When ErPt2Sn (P63/mmc, #194) is calculated with r²SCAN (remark: 4f levels left out), the computed band gap with spin-orbit coupling is 0.00 eV.
We ran r²SCAN on ZnIn2SnP4 (I-42m, #121) and found that its energy above hull is 8 meV/atom, its cohesive energy is 3.20 eV/atom, its density is 4.62 g/cm³ and its formation energy with spin-orbit coupling is -0.318 eV/atom.
When SrZrSi2O7 (C2, #5) is calculated with PBEsol, the static permittivity is 12.4.
When Ac4AgO7 (C2/m, #12) is calculated with r²SCAN, the states at Fermi level with spin-orbit coupling is 0.05 per eV per atom.
When Cr5P3 (P63/mcm, #193) is calculated with r²SCAN, the states at the Fermi level per eV per atom of its element (Cr 3d) is 0.87 and the states at the Fermi level per eV per atom of its element (P 3p) is 0.094.
We ran r2SCAN+rVV10 on a PdTe(10-10)/Sc2O3(110) junction (remark: this method failed a lab check: work of separation) and found that its work of separation is 0.46 J/m².
We ran DSH on Na2TeF6 (P-31m) (P-31m order with 33% unlike pairs) (remark: doubtful: the k-mesh, or the interpolation on it, may be too coarse) and found that its onset of strong absorption (10 per μm) is 5.910 eV, its reflectance at 589 nm is 6.383 %, its refractive index at 589 nm is 1.676, its refractive index at 193 nm is 1.998 and its extinction coefficient at 193 nm is 1.317.
We ran r2SCAN with HSE06 band edges on a V_Si center in Cu2ZnSiTeS3 (Cm, #8) (remark: further charges may be stable) and found that its unpaired electrons (charge +2) is 0.00, its unpaired electrons (charge +1) is 1, its unpaired electrons (charge -2) is 0.00 and its unpaired electrons (charge -3) is 1.